First-principles data

According to DFT-r2SCAN, PtGa2Al (space group Cmcm) has an ε_2^inter(3 eV) of 20 and an ε_2^inter(5 eV) of 8.0.
According to DFT-r2SCAN, PdPtZn4 (space group C2/m) has an ε_2^inter(3 eV) of 9.4 and an ε_2^inter(5 eV) of 6.7.
According to DFT-r2SCAN, Sr2YPt4Sn3 (space group P-4m2) has an ε_2^inter(0.5 eV) of 71, an ε_2^inter(0.75 eV) of 49, an ε_2^inter(1 eV) of 30, an ε_2^inter(1.25 eV) of 21, an ε_2^inter(1.5 eV) of 19 and an ε_2^inter(2 eV) of 11.
According to DFT-r2SCAN, LaRh3Sn2 (space group P6mm) has an ε_2^inter(3 eV) of 9.4 and an ε_2^inter(5 eV) of 11.
According to DFT-r2SCAN, PtZn2Al6 (space group Immm) has an ε_2^inter(0.5 eV) of 69, an ε_2^inter(0.75 eV) of 29, an ε_2^inter(1 eV) of 12, an ε_2^inter(1.25 eV) of 9.1, an ε_2^inter(1.5 eV) of 8.6 and an ε_2^inter(2 eV) of 12.
At the r2SCAN+rVV10 level, CaAgSb2 (space group P4/nmm) shows an ε_2^inter(0.5 eV) of 114, an ε_2^inter(0.75 eV) of 64, an ε_2^inter(1 eV) of 25, an ε_2^inter(1.25 eV) of 12, an ε_2^inter(1.5 eV) of 7.2 and an ε_2^inter(2 eV) of 3.5.
At the r2SCAN+rVV10 level, TaPd2Te3 (space group P2_1/m) shows an ε_2^inter(3 eV) of 13 and an ε_2^inter(5 eV) of 8.1.
According to DFT-r2SCAN, Zr3Ir2CuZn2Al (space group Amm2) has an ε_2^inter(0.5 eV) of 94, an ε_2^inter(0.75 eV) of 42, an ε_2^inter(1 eV) of 29, an ε_2^inter(1.25 eV) of 35, an ε_2^inter(1.5 eV) of 32 and an ε_2^inter(2 eV) of 23.